| crystal | space group | method | result |
|---|---|---|---|
| MoNb<sub>2</sub>Pt | Fm-3m | HSE06 hybrid DFT | cell volume V 263.7 Å³; number of formula units Z 4 |
| Mo3IrRuAl3 | P3m1 | DFT (PBEsol) | cell volume V (8 atoms) 123.1 Å³ |
| V4Co4Sn3Si | P-43m | PET-OMat-S (machine-learned potential) | cell volume V (12 atoms) 185.8 Å³; volume per atom 15.49 Å³ |
| Rh<sub>6</sub>RuV<sub>3</sub> | P2<sub>1</sub>/m | r2SCAN meta-GGA | cell volume V 269.8 Å³; number of formula units Z 2 |
| La2Ir2Zn | Immm | r2SCAN meta-GGA | cell volume V (10 atoms) 220.3 Å³; volume per atom 22.03 Å³ |
| Cd2PbZnSTe3 | Amm2 | PET-OMat-S (machine-learned potential) | cell volume V 505.4 Å³; number of atoms in the cell 16; volume per atom 31.59 Å³ |
| Pt<sub>2</sub>Se<sub>3</sub>Tl | P-3m1 | r²SCAN+rVV10 | cell volume V 277.4 Å³; number of formula units Z 2 |
| CsHS | P2<sub>1</sub>/m | HSEsol | cell volume V (Z = 2) 178.4 Å³ |
| Y3GaS6 | Cmc21 | r2SCAN meta-GGA | cell volume V 916.8 Å³; number of formula units Z 4 |
| Na6CS | P-6m2 | DFT (PBEsol) | cell volume V 169.4 Å³; number of formula units Z 1; volume per atom 21.17 Å³ |
| Ga<sub>3</sub>Te<sub>4</sub> | Fd-3m | DFT (PBEsol) | cell volume V 1576 Å³; number of atoms in the cell 56 |
| ordered Hf<sub>0.5</sub>Ti<sub>1.5</sub>P | I4mm | r2SCAN meta-GGA | cell volume V (12 atoms) 184.7 Å³ |
| Al<sub>2</sub>BaO<sub>6</sub>Zr | R32 | rigid-ion Morse (force field) | cell volume V (hexagonal axes, Z = 3) 327.8 Å³; volume per atom 10.93 Å³ |
| Cd<sub>4</sub>SSe<sub>2</sub>Te | I-42m | r²SCAN+rVV10 | cell volume V 462.6 Å³; number of formula units Z 2 |
| FeO<sub>7</sub>SbSr<sub>3</sub> | I4mm | r²SCAN+U | cell volume V (Z = 2) 328.8 Å³ |
| AsCoMn | F-43m | DFT (PBE) | cell volume V 170.1 Å³; number of atoms in the cell 12 |
| N<sub>2</sub>RuTa | P-6m2 | DFT (PBE) | cell volume V 42.93 Å³; number of atoms in the cell 4 |
| CoSbSn | F-43m | r2SCAN meta-GGA | cell volume V 236.8 Å³; number of formula units Z 4 |
| SbSe<sub>3</sub> | I4/mmm | r²SCAN+rVV10 | cell volume V (Z = 2) 197.4 Å³ |
| ordered CdS<sub>0.8</sub>Se<sub>0.2</sub> | I4/mmm | DFT-LDA | cell volume V 394.9 Å³; number of atoms in the cell 20 |
| PdPt5NiSn | Pmmm | SOGGA | cell volume V (8 atoms) 118.2 Å³; volume per atom 14.77 Å³ |
| Ni2InGa2 | P-3m1 | r2SCAN meta-GGA | cell volume V 75.50 Å³; number of formula units Z 1 |
| InNaOS | Pmc2<sub>1</sub> | r2SCAN meta-GGA | cell volume V 170.2 Å³; number of atoms in the cell 8 |
| CaZnUO5 | Pmmn | r2SCAN meta-GGA | cell volume V (32 atoms) 405.1 Å³ |